SiGe in P63/mmc | DFT-LDA | volume of the conventional unit cell (4 atoms): 68.96 Å³
trigonal Ta₂CTe₂ in P3̄m1 | DFT-LDA | volume of the conventional unit cell (5 atoms): 93.40 Å³ | volume per atom: 18.68 Å³
Ca3Mg3Sb4 in R3m | r2SCAN meta-GGA | volume of the conventional unit cell (hexagonal axes): 887.1 Å³ | number of atoms in the cell: 30
NbSe2Br2 in P-1 | HSE06+D3(BJ) | volume of the conventional unit cell: 244.8 Å³ | number of atoms in the cell: 10
orthorhombic La₂RuAlSi (lanthanum ruthenium aluminum silicide) in Imm2 | r2SCAN meta-GGA | volume of the conventional unit cell: 223.5 Å³ | number of formula units Z: 2
Nb3IrPt2 in P4/mmm | HSE06 hybrid DFT | volume of the conventional unit cell: 95.24 Å³ | number of atoms in the cell: 6 | volume per atom: 15.87 Å³
rhombohedral ZnGeIn₄O₈ in R3m | SevenNet-l3i5 (machine-learned potential) | volume of the conventional unit cell (hexagonal axes, Z = 3): 578.1 Å³
rhombohedral Gd₆TcO₁₂ (gadolinium technetium oxide) in R3̄ | r2SCAN meta-GGA | volume of the conventional unit cell (hexagonal axes, 57 atoms): 799.1 Å³
rock-salt tin antimonide | GGA-PBEsol | volume of the conventional unit cell: 225.6 Å³ | number of formula units Z: 4
monoclinic InFe₅S₈ (indium iron sulfide) in C2/m | MACE-MPA-0 (machine-learned potential) | volume of the conventional unit cell (28 atoms): 437.0 Å³
rhombohedral intermetallic Nb₇Ir in R3̄m | SevenNet-l3i5 (machine-learned potential) | volume of the conventional unit cell (hexagonal axes): 863.7 Å³ | number of formula units Z: 6
tetragonal ZnRb₂Cl₂Br₂ in I4/mmm | HISS | volume of the conventional unit cell: 425.0 Å³ | number of formula units Z: 2
cristobalite-type PNO in I2₁2₁2₁ | PET-OMat-S (machine-learned potential) | volume of the conventional unit cell (12 atoms): 155.6 Å³ | volume per atom: 12.96 Å³
tetragonal intermetallic Pd₂AgCu₃ in P4/mmm | PET-OMAD-S (machine-learned potential) | volume of the conventional unit cell: 79.80 Å³ | number of formula units Z: 1 | volume per atom: 13.30 Å³
K2Mn2VO4(AsO4) in R3 | r2SCAN+U | volume of the conventional unit cell (hexagonal axes, 42 atoms): 669.1 Å³
SrV2O6 in C2/m | MACE-MPA-0 (machine-learned potential) | volume of the conventional unit cell (Z = 2): 316.0 Å³
rhombohedral Zn₃Cd₂Se₂Te₃ in R3m | MACE-MPA-0 (machine-learned potential) | volume of the conventional unit cell (hexagonal axes): 896.0 Å³ | number of atoms in the cell: 30 | volume per atom: 29.87 Å³
orthorhombic Y₂In₃Ge (yttrium indium germanide) in Pmm2 | r2SCAN meta-GGA | volume of the conventional unit cell: 148.0 Å³ | number of formula units Z: 1
tetragonal intermetallic VCu₅Zn₄ in P4/mmm | r2SCAN meta-GGA | volume of the conventional unit cell: 125.5 Å³ | number of atoms in the cell: 10
ScGaAl2N4 in Cmmm | mBEEF | volume of the conventional unit cell: 150.2 Å³ | number of atoms in the cell: 16
frohbergite (iron ditelluride) | r2SCAN meta-GGA | volume of the conventional unit cell: 127.1 Å³ | number of atoms in the cell: 6
orthorhombic intermetallic Ba₂Pt₃Ga in Pmm2 | r2SCAN meta-GGA | volume of the conventional unit cell: 157.1 Å³ | number of atoms in the cell: 6
cubic BST50 (BaSrTi₂O₆) in Fm3̄m | rigid-ion Morse (force field) | volume of the conventional unit cell: 498.5 Å³ | number of atoms in the cell: 40
Ga2AlSb3 in Imm2 | GGA-PBEsol | volume of the conventional unit cell (Z = 2): 344.9 Å³